Ba4Re2O12B in Cm by r²SCAN -> average QTAIM atomic volume of Ba 22.4 Å^3, average QTAIM atomic volume of Re 9.6 Å^3, average QTAIM atomic volume of B 1.6 Å^3, average QTAIM atomic volume of O 13.6 Å^3
Pd2YB2C in I4/mmm by r²SCAN -> vibrational free energy at 50 K 62 meV atom⁻¹, vibrational free energy at 100 K 59 meV atom⁻¹, vibrational free energy at 200 K 47 meV atom⁻¹, vibrational free energy at 298 K 25 meV atom⁻¹, vibrational free energy at 600 K -77 meV atom⁻¹, vibrational free energy at 1000 K -268 meV atom⁻¹
Mg3CuAg4 in I4/mmm by r²SCAN -> formation energy -0.1 eV/atom
TiNb2Al in P42/mmc by AM05 -> near-Fermi-level density of states (DOS, window half-width ≈ 0.2 eV) 1.361 states/eV per atom
Ca3Au in Pnma by r²SCAN -> worst-axis ρ0λ 26.6 ×10⁻¹⁶ Ω m²
BaCu2Se2(001) (Pnma)/RbErO2(10-14) (R-3m) stack by r²SCAN+rVV10 -> work of separation 1.03 J m⁻², closest atomic contact across the interface 1.89 Å, interfacial dipole shift 2.53 eV
Bi3InBa2 in Pnma by r²SCAN+rVV10 -> EFG Vzz (In) -4.75 ×10²¹ V/m², EFG asymmetry parameter η at the In site 0.79, unsigned quadrupole coupling constant (QCC) of In 88.7 MHz, position of the highest-frequency peak in the indium NQR spectrum 14.0 MHz
Zr in Fm-3m, (111) surface by r²SCAN -> specific surface energy 1.6 J m⁻² [measured: Zr (α (hcp), P63/mmc): mean surface energy 1.9 J/m²]